Within HSE06 fit to orders, Monte Carlo, VO [Cmcm, orthorhombic] (transition: Néel) (remark: from a model that lacks a coupling along its rows) is found to have a T_N (HSE06, fit to magnetic configurations) of 903 K.